Within r²SCAN, HfBaSi₃O₉ [P6̄c2] is found to have a linear pressure coefficient of E_g of 48.5 meV/GPa, a computed slope of E_g versus the natural logarithm of volume of -5.43 eV, a computed direct-gap volume deformation potential a_V of -5.33 eV and a modulus of hydrostatic compression of 112 GPa.